Simulation summary

Task: estimate the Boltzmann equation in r2SCAN result for pyrite-type GeN2 (space group Pa-3).
Answer: ratio of coherence conductivity κ<sub>c</sub> to total lattice thermal conductivity κ<sub>L</sub> at room temperature (BTE with the r2SCAN functional) 0.00 %, max/min LTC anisotropy at room temperature (DFT-r2SCAN + BTE) 1.00, lattice thermal conductivity along the least conductive direction at room temperature (r2SCAN) 77.26 W/m·K, ⟨Γ/ω⟩ (phonon BTE, r2SCAN, 300 K) 0.50 % and Tr(κ<sub>L</sub>)/3 at room temperature from DFT (r2SCAN) and the Boltzmann transport equation 77.26 W/m·K

Q: What does Boltzmann equation in r2SCAN give for monticellite (calcium magnesium orthosilicate)?
A: The ratio of coherence conductivity κ<sub>c</sub> to total lattice thermal conductivity κ<sub>L</sub> at room temperature (BTE with the r2SCAN functional) is 6.26 %, the max/min LTC anisotropy at room temperature (DFT-r2SCAN + BTE) is 1.53, the lattice thermal conductivity along the least conductive direction at room temperature (r2SCAN) is 5.08 W/m·K, the ⟨Γ/ω⟩ (phonon BTE, r2SCAN, 300 K) is 1.54 % and the Tr(κ<sub>L</sub>)/3 at room temperature from DFT (r2SCAN) and the Boltzmann transport equation is 6.83 W/m·K.
Experiment gives CaMgSiO4 (Pnma) a thermal conductivity of 3.19 W/(m K) (monticellite, 298 K).

Task: estimate the Boltzmann equation in r2SCAN result for CuBe<sub>2</sub>GaSe<sub>4</sub> (space group I-42m).
Answer: ratio of coherence conductivity κ<sub>c</sub> to total lattice thermal conductivity κ<sub>L</sub> at room temperature (BTE with the r2SCAN functional) 0.67 %, max/min LTC anisotropy at room temperature (DFT-r2SCAN + BTE) 1.16, lattice contribution to the thermal conductivity along the least conducting axis at room temperature, calculated by solving the BTE with the r²SCAN functional 15.29 W/m·K, ⟨Γ/ω⟩ (phonon BTE, r2SCAN, 300 K) 0.88 % and Tr(κ<sub>L</sub>)/3 at room temperature from DFT (r2SCAN) and the Boltzmann transport equation 16.93 W/m·K